First-principles data

## cubic ordered Ga0.75Al0.25N (P-43m), calculated at 300 K
DFT (r2SCAN) results
cubic forces at classical thermal displacements percent of harmonic: 13
four phonon percent of heat carrying phonons scattering: 3
tunnelling percent of conductivity: 1

## rhombohedral In6Se3S2 (R-3m), calculated at 300 K
r2SCAN+rVV10 results
cubic forces at classical thermal displacements percent of harmonic: 27
four phonon percent of heat carrying phonons scattering: 18
tunnelling percent of conductivity: 31

## monoclinic Y2NBr2Cl (C2/m), calculated at 600 K
r2SCAN+rVV10 results
cubic forces at classical thermal displacements percent of harmonic: 23
four phonon percent of heat carrying phonons scattering: 10
tunnelling percent of conductivity: 10

## monoclinic Ru2ZnBa6O12 (C2/m), calculated at 300 K
DFT (r2SCAN) results
cubic forces at classical thermal displacements percent of harmonic: 17
four phonon percent of heat carrying phonons scattering: 7

## trigonal Cr2Al4O9 (P-3c1), calculated at 600 K
r2SCAN+U results
cubic forces at classical thermal displacements percent of harmonic: 16
four phonon percent of heat carrying phonons scattering: 5
tunnelling percent of conductivity: 10

## ScTaO4 (P21/c), at 300 K
DFT (r2SCAN) results
cubic forces at classical thermal displacements percent of harmonic: 14
four phonon percent of heat carrying phonons scattering: 9
tunnelling percent of conductivity: 5

## cubic zinc indium sulfide (Fd-3m), calculated at 600 K
DFT (r2SCAN) results
cubic forces at classical thermal displacements percent of harmonic: 26
four phonon percent of heat carrying phonons scattering: 16
tunnelling percent of conductivity: 12

## LiSrSb (Pnma), at 600 K
r2SCAN+rVV10 results
cubic forces at classical thermal displacements percent of harmonic: 26
four phonon percent of heat carrying phonons scattering: 28
tunnelling percent of conductivity: 10

## AgZnGaS3 (Cm), at 300 K
DFT (r2SCAN) results
cubic forces at classical thermal displacements percent of harmonic: 21
four phonon percent of heat carrying phonons scattering: 29
tunnelling percent of conductivity: 3

## orthorhombic Fe2Mg3O7 (Cmc2_1), calculated at 600 K
r2SCAN+U results
cubic forces at classical thermal displacements percent of harmonic: 22
four phonon percent of heat carrying phonons scattering: 24
tunnelling percent of conductivity: 48

## rhombohedral ZnPbF6 (R-3), calculated at 300 K
DFT (r2SCAN) results
cubic forces at classical thermal displacements percent of harmonic: 21
four phonon percent of heat carrying phonons scattering: 12
tunnelling percent of conductivity: 8

## monoclinic AuBaO2 (C2/m), calculated at 300 K
DFT (r2SCAN) results
cubic forces at classical thermal displacements percent of harmonic: 20
four phonon percent of heat carrying phonons scattering: 10
tunnelling percent of conductivity: 5